r2SCAN+SOC run on Ag2SiSe3 [P2_1/c] (remark: The undoped crystal's own electrons and holes change the coefficient by 10 μV/K or more up to 10¹⁸ per cm³ at 900 K, and the second set's often at heavier doping and lower temperature too. Those values hang on the gap, and on giving electrons and holes the same relaxation time. r2SCAN usually makes a gap too narrow. HSE06 gives these bands a gap of 1.68 eV) finished: Seebeck coefficient S of the undoped material in its most conductive direction at 900 K = -555 uV/K, undoped Seebeck coefficient along the second-best conducting direction at 900 K = -519 uV/K, thermopower S at 900 K (undoped, direction of third-highest electrical conductivity) = -582 uV/K
r2SCAN+SOC run on orthorhombic SnCa2 (remark: The undoped crystal's own electrons and holes change the coefficient by 10 μV/K or more up to 10¹⁹ per cm³ at 600 K and up to 10²⁰ at 900 K, and the second set's often at heavier doping and lower temperature too. Those values, of which some even have their sign reversed, hang on the gap, and on giving electrons and holes the same relaxation time. r2SCAN usually makes a gap too narrow. HSE06 gives these bands a gap of 0.37 eV) finished: a-axis Seebeck coefficient α_a (undoped, T = 300 K) = 423 uV/K, a-axis Seebeck coefficient α_a (undoped, T = 600 K) = 226 uV/K, a-axis Seebeck coefficient α_a (undoped, T = 900 K) = 144 uV/K, undoped thermopower at 300 K with ∇T along b = -557 uV/K, undoped thermopower at 600 K with ∇T along b = -357 uV/K, undoped thermopower at 900 K with ∇T along b = -284 uV/K
r2SCAN+SOC run on ordered PtSe0.5S0.5 [P-4m2] (remark: The undoped crystal's own electrons and holes change the coefficient by 10 μV/K or more up to 10¹⁹ per cm³ at 600 K and up to 10²⁰ at 900 K, and the second set's often at heavier doping and lower temperature too. Those values hang on the gap, and on giving electrons and holes the same relaxation time. r2SCAN usually makes a gap too narrow. HSE06 gives these bands a gap of 1.38 eV) finished: 300 K thermoelectric power (TEP) without doping = 90 uV/K, 600 K thermoelectric power (TEP) without doping = 26 uV/K, 900 K thermoelectric power (TEP) without doping = -4 uV/K
r2SCAN+SOC run on Sr2ZnSbP [Cmc21] (remark: The undoped crystal's own electrons and holes change the coefficient by 10 μV/K or more up to 10¹⁸ per cm³ at 600 K and up to 10¹⁹ at 900 K, and the second set's often at heavier doping and lower temperature too. Those values hang on the gap, and on giving electrons and holes the same relaxation time. r2SCAN usually makes a gap too narrow. HSE06 gives these bands a gap of 0.62 eV) finished: 300 K thermoelectric power (TEP) without doping = 256 uV/K, 600 K thermoelectric power (TEP) without doping = 136 uV/K, 900 K thermoelectric power (TEP) without doping = 95 uV/K
r2SCAN+SOC run on Ti2PbO6 [C2/m] (remark: The undoped crystal's own electrons and holes change the coefficient by 10 μV/K or more up to 10¹⁸ per cm³ at 900 K, and the second set's often at heavier doping and lower temperature too. Those values hang on the gap, and on giving electrons and holes the same relaxation time. r2SCAN usually makes a gap too narrow. HSE06 gives these bands a gap of 2.24 eV) finished: 900 K thermoelectric power (TEP) without doping = -431 uV/K
r2SCAN+SOC run on MgHg3Se4 [I-42m] (remark: The undoped crystal's own electrons and holes change the coefficient by 10 μV/K or more up to 10¹⁹ per cm³ at 600 K and up to 10²⁰ at 900 K, and the second set's often at heavier doping and lower temperature too. Those values, of which some even have their sign reversed, hang on the gap, and on giving electrons and holes the same relaxation time. r2SCAN usually makes a gap too narrow. HSE06 gives these bands a gap of 0.69 eV) finished: a-axis Seebeck coefficient α_a (undoped, T = 300 K) = -341 uV/K, a-axis Seebeck coefficient α_a (undoped, T = 600 K) = -173 uV/K, a-axis Seebeck coefficient α_a (undoped, T = 900 K) = -124 uV/K, Seebeck coefficient S_c of the undoped material at 300 K = -337 uV/K, Seebeck coefficient S_c of the undoped material at 600 K = -170 uV/K, Seebeck coefficient S_c of the undoped material at 900 K = -121 uV/K
r2SCAN+SOC run on AgAsSeO6 [P312] (remark: The undoped crystal's own electrons and holes change the coefficient by 10 μV/K or more up to 10¹⁸ per cm³ at 600 K and up to 10¹⁹ at 900 K, and the second set's often at heavier doping and lower temperature too. Those values, of which some even have their sign reversed, hang on the gap, and on giving electrons and holes the same relaxation time. r2SCAN usually makes a gap too narrow. HSE06 gives these bands a gap of 1.97 eV) finished: 600 K thermoelectric power (TEP) without doping = -338 uV/K, 900 K thermoelectric power (TEP) without doping = -232 uV/K
HSE06+SOC run on NbSe2Br2 [P-1] finished: Seebeck coefficient S of the undoped material in its most conductive direction at 900 K = -974 uV/K, undoped Seebeck coefficient along the second-best conducting direction at 900 K = 608 uV/K, thermopower S at 900 K (undoped, direction of third-highest electrical conductivity) = 142 uV/K